compound; system; measured; theory; remark; result
Rh(001) on rutile-type ZnF₂(110); -; -; r2SCAN+rVV10 with HSE06 band edges; -; φ_Bn 2.18 eV
Cr(110) on Al2SiO5(101) (andalusite structure); -; -; r2SCAN+rVV10 with HSE06 band edges; -; φ_Bn 2.52 eV
NiGe(001)/Ge(001) interface with Mo substituted for Ni; at a coverage of 1.03 × 10¹⁴ atoms cm⁻²; -; HSE06; "the Fermi level reaches a band edge; an idealized interface; the same calculation in r2SCAN failed its lab check"; "Φ_Bn 0.66 eV; hole Schottky barrier height 0.08 eV"
VRh₃/Cd₂SeTe(001) Schottky junction; -; -; r2SCAN with HSE06 band edges; this method failed its lab check; "φ_Bn 0.25 eV; φ_Bp 0.84 eV"
V(110) on Al2O3(0001) (corundum structure); -; -; r2SCAN+rVV10 with HSE06 band edges; -; φ_Bn 3.89 eV
MoP(0001)/RbSmO₂(0001); -; -; r2SCAN+rVV10 with HSE06 band edges; "this method failed a lab check: a barrier's change between two metals on one substrate; 4f levels left out"; "φ_Bn 4.23 eV; φ_Bp 0.66 eV"
NbIr₃/AlGaN₂(0001) Schottky junction; -; -; r2SCAN with HSE06 band edges; this method failed its lab check; "φ_Bn 2.37 eV; φ_Bp 1.81 eV"
1L-MoS₂ supported on Al(111); -; -; r2SCAN+rVV10 with HSE06 band edges; this method failed a lab check: a barrier's change between two contacts, against spectra; "φ_Bn 0.359 eV; φ_Bp 1.719 eV"
P4/nmm TaMoN(001) on Pnnm OsSb2(101); -; -; r2SCAN+rVV10 with HSE06 band edges; this method failed a lab check: a barrier's change between two metals on one substrate; "φ_Bn 0.725 eV; φ_Bp 0.160 eV"
Zr/AlSb(001) Schottky junction; -; -; r2SCAN with HSE06 band edges; "this method failed a lab check: a barrier's change between two contacts on one III–V crystal; this method failed a lab check: a barrier's change between two nitrides or other such compounds on Si or Ge"; "φ_Bn 0.81 eV; φ_Bp 0.76 eV"
In/GaSb(110) Schottky junction; -; In on GaSb: Schottky barrier for electrons 0.6 eV (300 K, n-type, highest reported value); r2SCAN with HSE06 band edges; "this method failed a lab check: a barrier's change between two contacts on one III–V crystal; this method failed a lab check: a barrier's change between two nitrides or other such compounds on Si or Ge"; "φ_Bn 0.49 eV; φ_Bp 0.04 eV"
1L-MoSi₂N₄ supported on NbS₂; -; -; r2SCAN+rVV10 with HSE06 band edges; this method failed a lab check: a barrier's change between two contacts, against spectra; "φ_Bn 1.97 eV; φ_Bp 0.404 eV"
Pm-3m FeNi3(100) on Fm-3m MnS(100); -; -; r2SCAN+rVV10 with HSE06 band edges; this method failed a lab check: a barrier's change between two metals on one substrate; "φ_Bn 1.05 eV; φ_Bp 1.77 eV"
Ti(0001)/monoclinic Al₂O₃(100); -; -; r2SCAN+rVV10 with HSE06 band edges; this method failed a lab check: a barrier's change between two metals on one substrate; "φ_Bn 1.52 eV; φ_Bp 5.12 eV"
Ti/GaP(001) Schottky junction; -; Ti on GaP: Schottky barrier for electrons 1.12 eV (300 K, n-type, highest reported value), Schottky barrier for holes 1.03 eV ((110) face, laterally homogeneous, image-force corrected, I/V); r2SCAN with HSE06 band edges; "this method failed a lab check: a barrier's change between two contacts on one III–V crystal; this method failed a lab check: a barrier's change between two nitrides or other such compounds on Si or Ge"; "φ_Bn 1.06 eV; φ_Bp 1.18 eV"
NiAl(110) on Al₂O₃(011̄2) (corundum type); -; -; r2SCAN+rVV10 with HSE06 band edges; -; φ_Bn 3.94 eV
Au(100)/NaInSe₂(101̄4); -; -; r2SCAN+rVV10 with HSE06 band edges; this method failed a lab check: a barrier's change between two metals on one substrate; "φ_Bn 0.321 eV; φ_Bp 1.46 eV"
GaN/amorphous Sc₀.₉Lu₀.₁O₁.₅ interface; -; -; r2SCAN with hybrid band edges; "a learned potential made the glass; this method failed a lab check: barrier for electrons"; conduction band offset ΔE_c (positive if lower in the semiconductor) 1.817 eV
Eu/InAlAs₂(001) Schottky junction; -; -; r2SCAN with HSE06 band edges; "this method failed a lab check: a barrier's change between two contacts on one III–V crystal; this method failed a lab check: a barrier's change between two nitrides or other such compounds on Si or Ge"; "φ_Bn 0.0566 eV; φ_Bp 1.30 eV"
Nb(100)/AlGaN₂(010) [wurtzite (10-10)]; -; -; r2SCAN+rVV10 with HSE06 band edges; this method failed a lab check: a barrier's change between two metals on one substrate; "φ_Bn 1.47 eV; φ_Bp 2.92 eV"
IrO₂(101)/ZnSb₂O₆(101), fit 2; -; -; r2SCAN+rVV10 with HSE06 band edges; this method failed a lab check: a barrier's change between two metals on one substrate; "φ_Bn -0.0253 eV; φ_Bp 2.84 eV"
Mo₂C/Ga₂AsSb(110) Schottky junction; -; -; r2SCAN with HSE06 band edges; "this method failed a lab check: a barrier's change between two contacts on one III–V crystal; this method failed a lab check: a barrier's change between two nitrides or other such compounds on Si or Ge"; "φ_Bn 0.06 eV; φ_Bp 0.35 eV"
PdCu₃(111)/MoSe₂(0001); -; -; r2SCAN+rVV10 with HSE06 band edges; this method failed a lab check: a barrier's change between two metals on one substrate; "φ_Bn 0.56 eV; φ_Bp 0.84 eV"
PtSb/InP(110) Schottky junction; -; -; r2SCAN with HSE06 band edges; this method failed its lab check; "φ_Bn 0.41 eV; φ_Bp 0.92 eV"
fcc Co(100)/CuInS₂(103); -; -; r2SCAN+rVV10 with HSE06 band edges; this method failed a lab check: a barrier's change between two metals on one substrate; "φ_Bn 0.448 eV; φ_Bp 0.740 eV"
FePt(100)/CaCN₂(011̄2); -; -; r2SCAN+rVV10 with HSE06 band edges; this method failed a lab check: a barrier's change between two metals on one substrate; "φ_Bn 2.25 eV; φ_Bp 2.60 eV"
BaNbO₃(100)/Ba₂NF(101̄4); -; -; r2SCAN+rVV10 with HSE06 band edges; this method failed a lab check: a barrier's change between two metals on one substrate; "φ_Bn 0.00 eV; φ_Bp 1.84 eV"
TaB₂(101̄1)/AlP(110); -; -; r2SCAN+rVV10 with HSE06 band edges; this method failed a lab check: a barrier's change between two metals on one substrate; "φ_Bn 0.52 eV; φ_Bp 1.75 eV"
P-6m2 NbN(10-10) on P212121 As2O5(100); -; -; r2SCAN+rVV10 with HSE06 band edges; this method failed a lab check: a barrier's change between two metals on one substrate; "φ_Bn -0.05 eV; φ_Bp 3.84 eV"
AcH₂(111)/CaZn₂As₂(0001); -; -; r2SCAN+rVV10 with HSE06 band edges; this method failed a lab check: a barrier's change between two metals on one substrate; "φ_Bn 0.62 eV; φ_Bp 0.60 eV"
Fm-3m YB12(111) on R-3m Al4C3(0001); -; -; r2SCAN+rVV10 with HSE06 band edges; this method failed a lab check: a barrier's change between two metals on one substrate; "φ_Bn 1.05 eV; φ_Bp 1.10 eV"
NiTe₂(0001)/BaPdS₂(010); -; -; r2SCAN+rVV10 with HSE06 band edges; this method failed a lab check: a barrier's change between two metals on one substrate; "φ_Bn 0.433 eV; φ_Bp 0.769 eV"